Computed values

formula & space group & method & magnetic moment [μB/formula unit] \\
\hline
K$_{2}$Ni$_{2}$Ge$_{2}$O$_{7}$ & P$\bar{3}$1m, No. 162 & r2SCAN meta-GGA & 0.00 \\